DFT results

[DFT-r2SCAN] Zr3Nb3Ir2 [Pmm2]: D(E) averaged from about 0.2 eV below to about 0.2 eV above EF = 0.816 states/eV per atom, polycrystalline shear modulus in the Voigt-Reuss-Hill approximation = 62.27 GPa, aggregate Young's modulus Y (VRH) = 168.0 GPa, isotropic Poisson ratio (VRH) = 0.349, polycrystalline longitudinal sound velocity = 5.026 km/s, polycrystalline shear wave velocity = 2.420 km/s
[PBEsol+DMFT at 600 K with a fixed double counting] CrRu4Ga2Al [I41/amd, #141]: magnetic-ion character at the poorer band edge in DMFT, set to 0 if gapless or if a wide band determines the gap = 0.00 %
[DFT-r2SCAN] Ag12CuAu [Cmmm, #65], +0.5% uniaxial strain along [100]: maximum first-shell Au–neighbour separation r_max = 2.885 angstrom
[r2SCAN with HSE06 band edges] Sr2Bi2O2Se3 [C2/m, #12], vacant O site (Va_O), in the growth that favours it most (remark: further charges may be stable): formation energy in the +2 charge state with the Fermi level at the valence band maximum = -0.06 eV, formation energy in the +1 charge state with the Fermi level at the valence band maximum = 0.76 eV, formation energy in the 0 charge state with the Fermi level at the valence band maximum = 1.43 eV